Calculated properties

Task: estimate the DFT (PBEsol) result for rutile CrO2 [P42/mnm].
Answer: cell volume V (6 atoms) 56.04 Å³

Task: estimate the DFT-LDA result for the silver aluminum antimonide Ag6AlSb [Pmm2, no. 25].
Answer: unit cell volume (8 atoms) 135.3 Å³ and volume per atom 16.91 Å³

Q: What does r2SCAN meta-GGA give for Zn4HfSiO8 [I-4, no. 82]?
A: The conventional cell volume (28 atoms) is 348.0 Å³.

Task: estimate the rVV10 result for TaPt2 intermetallic [Immm, no. 71].
Answer: unit cell volume 99.95 Å³ and number of atoms in the cell 6

Q: What does MACE-MPA-0 (machine-learned potential) give for Zr4CN3 [Pm-3m, no. 221]?
A: The unit cell volume (Z = 1) is 99.03 Å³.

Task: estimate the PBE+D3(BJ) result for 1T-Nb2CS2 [P-3m1, no. 164].
Answer: volume of the unit cell (5 atoms) 77.01 Å³

Task: estimate the PET-MAD-S 1.6 (machine-learned potential) result for GaBP2 [P3m1, no. 156].
Answer: volume of the unit cell 62.92 Å³, number of atoms in the cell 4 and volume per atom 15.73 Å³

Q: What does r2SCAN+rVV10 give for the radium barium tantalum oxide RaBa3Ta2O9 [P-3c1, no. 165]?
A: The conventional cell volume is 499.8 Å³ and the number of atoms in the cell is 30.

Q: What does r2SCAN+D3(BJ) give for C10H6Cl2N2S2 [P-1, no. 2]?
A: The unit cell volume is 542.9 Å³ and the number of atoms in the cell is 44.

Q: What does r2SCAN meta-GGA give for Cr3MnPd12 [P4/mmm]?
A: The unit-cell volume is 237.0 Å³, the number of formula units Z is 1 and the volume per atom is 14.81 Å³.

Q: What does r2SCAN meta-GGA give for L12 MnPt3 [Pm-3m, no. 221]?
A: The volume of the conventional unit cell (4 atoms) is 59.74 Å³ and the volume per atom is 14.93 Å³.

Q: What does r2SCAN meta-GGA give for the uranium aluminum silicide UAl2Si [P4/mmm, no. 123]?
A: The volume of the unit cell is 73.12 Å³ and the number of formula units Z is 1.